Calculated properties

Within r2SCAN+rVV10, petzite (Ag3AuTe2) is found to have a total magnetic moment of 0.00 μB per formula unit.
Within DFT-HSE06, γ-Ca2GeO4 is found to have a total magnetic moment of 0.00 μB per formula unit.